At the r2SCAN meta-GGA level, HgTe (space group Pnma) shows a r2SCAN band gap without spin-orbit coupling of 0.43 eV. Measurements on HgTe (F-43m) find a band gap of 0.0 eV (300 K).
At the r2SCAN meta-GGA level, LiMg2ReN4 (space group Pmn2_1) shows a r2SCAN band gap without spin-orbit coupling of 3.19 eV.
According to r2SCAN meta-GGA, sodalite-type Na4Ga3Ge3O12Cl has a r2SCAN band gap without spin-orbit coupling of 4.28 eV.
At the r2SCAN meta-GGA level, CsRb2CaBr5 (space group Immm) shows a r2SCAN band gap without spin-orbit coupling of 4.66 eV.
At the r2SCAN meta-GGA level, C6H4ClCu2N5 (space group Cc) shows a r2SCAN band gap without spin-orbit coupling of 1.30 eV.
At the r2SCAN meta-GGA level, Cs2NaSbBr6 (space group Fm-3m) shows a r2SCAN band gap without spin-orbit coupling of 2.77 eV.
According to r2SCAN meta-GGA, Fr3KCl4 (space group Cmmm) has a r2SCAN band gap without spin-orbit coupling of 4.80 eV.
At the r2SCAN meta-GGA level, Ba2SrSb2 (space group P-3m1) shows a r2SCAN band gap without spin-orbit coupling of 0.53 eV.
According to r2SCAN meta-GGA, ordered RbI0.6Br0.4 (space group C2/m) has a r2SCAN band gap without spin-orbit coupling of 4.45 eV.
According to r2SCAN meta-GGA, Yb2ScNbO6 (space group Fm-3m) has a r2SCAN band gap without spin-orbit coupling of 0.17 eV.
At the r2SCAN meta-GGA level, Tl2SeO3 (space group C2/m) shows a r2SCAN band gap without spin-orbit coupling of 2.65 eV.
According to r2SCAN meta-GGA, FeTeS (space group Pmn2_1) has a r2SCAN band gap without spin-orbit coupling of 0.70 eV.
According to r2SCAN meta-GGA, Ca3Si2As4 (space group C2/c) has a r2SCAN band gap without spin-orbit coupling of 1.13 eV.
According to r2SCAN meta-GGA, LaAlSe2 (space group Pm) has a r2SCAN band gap without spin-orbit coupling of 0.48 eV.
At the r2SCAN meta-GGA level, In2Ga3P3S3 (space group Pmm2) shows a r2SCAN band gap without spin-orbit coupling of 1.57 eV.
According to r2SCAN meta-GGA, WTeO6 (space group R-3) has a r2SCAN band gap without spin-orbit coupling of 2.42 eV.
According to r2SCAN meta-GGA, CaAg2GeF8 (space group P2/m) has a r2SCAN band gap without spin-orbit coupling of 2.17 eV.
According to r2SCAN meta-GGA, Ba3SrSb2O9 (space group P-1) has a r2SCAN band gap without spin-orbit coupling of 4.14 eV.
At the r2SCAN meta-GGA level, CsHgNbCl6 (space group P312) shows a r2SCAN band gap without spin-orbit coupling of 1.27 eV.
According to r2SCAN meta-GGA, Ag2VO2(AsO4) (space group P-1) has a r2SCAN band gap without spin-orbit coupling of 1.69 eV.
At the r2SCAN meta-GGA level, KLuTe2 (space group P6_3/mmc) shows a r2SCAN band gap without spin-orbit coupling of 1.66 eV.
According to r2SCAN meta-GGA, Cs2Ca3F8 (space group C2/m) has a r2SCAN band gap without spin-orbit coupling of 6.83 eV.